Computed values

In2P4SnZn (space group I-42m), Cd_Sn by r2SCAN, against HSE06's band edges → defect's donor level, below the conduction-band bottom 1.35 eV, defect's acceptor level, above the valence-band top 0.11 eV, defect's deepest level, from the nearer band edge 0.28 eV, peak of the defect's emission 1.06 eV, defect's classical barrier to capture 2.57 eV
AlCo2Ti3 (space group P4/mmm) by r²SCAN → electrons per atom (filled shells, Ti 3d) 3.0, band centre from the Fermi level (filled shells, Ti 3d) -2.09 eV, electrons per atom (filled shells, Co 3d) 7.8, band centre from the Fermi level (filled shells, Co 3d) -2.70 eV, electrons per atom (filled shells, Al 3p) 2.5, band centre from the Fermi level (filled shells, Al 3p) -3.13 eV
Cl6LiPuRb2 (space group Fm-3m) by r2SCAN+rVV10 → magnetic moment 0.00 μB/atom
C14H17NO (space group P-1) by r2SCAN+rVV10 → electron effective mass 6.90 m_e
OsGe2 (space group C2/m), (110) surface by r²SCAN → work function 4.78 eV
orthorhombic IrSi (011)/rhombohedral InSe (0001) by r2SCAN+rVV10 (remark: this method failed a lab check: work of separation) → work of separation 0.472 J/m²
FeGa2Ni (space group P4/mmm) by r²SCAN (remark: metallic, and in good metals electrons carry most of the heat) → bulk over shear modulus 2.24, longitudinal sound speed 5.28 km/s, transverse sound speed 2.79 km/s, mean sound speed 3.12 km/s, Debye temperature 403 K, minimum lattice thermal conductivity 1.1 W/(m K)
AgSbOS (space group P21) by r²SCAN → formation energy -0.62 eV/atom
CoF9Pd2 (space group C2) by r2SCAN+U → energy above hull 67 meV/atom, density 4.90 g/cm³
GeS7Sb4 (space group P2_1/m), p-type carriers by r2SCAN + SOC (remark: The undoped crystal's own electrons and holes change the coefficient by 10 μV/K or more up to 10¹⁸ per cm³ at 900 K, and the second set's often at heavier doping and lower temperature too. Those values hang on the gap, and on giving electrons and holes the same relaxation time. r2SCAN usually makes a gap too narrow. HSE06 gives these bands a gap of 1.58 eV) → highest power factor over relaxation time (300 K) 5.3 ×10¹⁰ W/(m K² s), highest power factor over relaxation time (600 K) 12 ×10¹⁰ W/(m K² s), highest power factor over relaxation time (900 K) 19 ×10¹⁰ W/(m K² s)
ordered Ge0.1875Si0.8125 (space group P1) by r²SCAN → energy above hull 5 meV/atom, cohesive energy 4.52 eV/atom, density 2.94 g/cm³
CrIrO6W (space group P4_2nm) by r2SCAN+U → shear modulus 89 GPa, Young's modulus 239 GPa
As3Ba3NbO (space group Pnma), at 600 K by r2SCAN+rVV10 → frequency below which heat is carried in 100 nm grains (50%) 40 cm-1, frequency below which heat is carried in 100 nm grains (90%) 82 cm-1
AlB2Co5Ti2 (space group P4/mbm) by r²SCAN → states at the Fermi level per eV per atom of its element (Ti 3d) 0.66, states at the Fermi level per eV per atom of its element (Co 3d) 0.40, states at the Fermi level per eV per atom of its element (Al 3p) 0.12, states at the Fermi level per eV per atom of its element (B 2p) 0.10
CoSn-type InNi, V_Ni^{0}, Ni-rich by r²SCAN → unrelaxed formation energy 1.25 eV, change of net moment 0.0 μB
LiLa4NiO8 (space group Cmmm), (131) surface, ending in half a plane of O over 2 La, from the bulk band edges by HSE → surface ionization energy 6.48 eV